According to r2SCAN+rVV10, trigonal Se in P3121 has an electron Fröhlich coupling constant α of 0.12, a large electron polaron binding energy of 2.1 meV, an electron large-polaron effective mass of 0.218 m_e, a Fröhlich coupling constant for holes of 0.22, a hole Fröhlich polaron binding energy E$_{pol}$ of 3.87 meV and a hole large-polaron effective mass of 0.430 m_e.

According to r²SCAN, bixbyite diindium trioxide in Ia$\bar{3}$ has an electron Fröhlich coupling constant α of 0.87, a large electron polaron binding energy of 60.6 meV, an electron large-polaron effective mass of 0.239 m_e, a Fröhlich coupling constant for holes of 5.28, an average LO phonon energy of 69 meV and a high-frequency dielectric constant ε$_∞$ used in the polaron model of 4.33.